DFT results

[r²SCAN] Ni2 S3 Sr1 (P4₁2₁2): energy above hull = 83 meV/atom, cohesive energy = 4.39 eV/atom, density = 4.15 g/cm³
[r²SCAN] Ag2 In3 Mg4 (P-1): interband ε2 (3 eV) = 6.5, interband ε2 (5 eV) = 1.5
[r2SCAN+rVV10] amorphous aluminum silicon oxynitride (Al₀.₈₉Si₀.₁₁O₀.₆₂₂N₀.₆₂₂) (remark: a learned potential made the glass): electronic dielectric constant = 3.54, static dielectric constant = 9.32
[PBEsol+SOC] Br2 Cl1 Cs3 (P-3m1): bulk modulus = 13 GPa
[r2SCAN+rVV10] Pnma PtSi(100) on I4mm Pb2ZrTiO6(110) [perovskite (100)]: shortest distance across = 1.67 Å, interface dipole = 1.90 eV
[r²SCAN] Mg₃N₂ (trimagnesium dinitride) (P6₃/mmc): lowest optical phonon at the zone centre (negative if imaginary) = 144.2 cm⁻¹, mean lattice thermal conductivity at 300 K = 11.86 W/(m K), lattice thermal conductivity across the c axis at 300 K = 10.30 W/(m K), lattice thermal conductivity along the c axis at 300 K = 14.97 W/(m K), mean lattice thermal conductivity at 300 K with a single isotope of each element = 12.10 W/(m K)
[r²SCAN] C4 Ta2 Ti1 V1 (P2/m): nearest neighbours (V–C) = 2.16 Å, nearest neighbours (Ti–C) = 2.17 Å, nearest neighbours (Ta–C) = 2.19 Å
[LDA] RuAgZn2 (Fm-3m): density of states within about 0.2 eV of the Fermi level = 0.311 states/eV per atom, mean Fermi velocity = 6.012 10⁵ m/s
[r²SCAN] Ag3 As2 Se4 (C2/c): plasma frequency = 2.04 eV, rms Fermi velocity = 3.61 ×10⁵ m/s, resistivity times mean free path = 47.9 ×10⁻¹⁶ Ω m², lowest plasma frequency = 0.62 eV, highest plasma frequency = 3.15 eV, resistivity times mean free path along best axis = 21.5 ×10⁻¹⁶ Ω m²
[r²SCAN] In1 P2 Pd8 (C2/m): elastic constant (C44) = 36.4 GPa, elastic constant (C55) = 49.5 GPa, elastic constant (C66) = 16.8 GPa, elastic constant (C15) = -13.4 GPa, elastic constant (C25) = -9.4 GPa, elastic constant (C35) = -10.4 GPa
[GGA-PBEsol] Al2 As2 In1 Sb1 (Cm), cell parameters taken from InAl₂P₂Sb (remark: doubtful): mean electron mass = 0.32 m_e
[r²SCAN] Nb6MnAl2 (P-62m): plasma frequency = 3.71 eV, rms Fermi velocity = 3.48 ×10⁵ m/s, resistivity times mean free path = 13.2 ×10⁻¹⁶ Ω m², lowest plasma frequency = 2.23 eV, highest plasma frequency = 5.59 eV, resistivity times mean free path along best axis = 6.04 ×10⁻¹⁶ Ω m²
[r2SCAN+rVV10] Sr4As (Pm-3m): plasma frequency = 1.51 eV, rms Fermi velocity = 2.63 ×10⁵ m/s, resistivity times mean free path = 64.2 ×10⁻¹⁶ Ω m², spin polarisation of current = -30 %
[r²SCAN] Au5 Ge2 In2 (C2/m): absorption of a small sphere in water (400 to 700 nm) = 13 μm²/μm³, absorption of a small sphere in water (700 to 1350 nm) = 3.2 μm²/μm³
[GGA-PBEsol] ScPo (scandium polonide) (P6₃/mmc): lowest optical phonon at the zone centre (negative if imaginary) = 75.16 cm⁻¹
[r²SCAN] Sc2MgSi2 (P4/mbm): reflectance (450 nm) = 47 %, reflectance (550 nm) = 51 %, reflectance (633 nm) = 52 %, reflectance (650 nm) = 52 %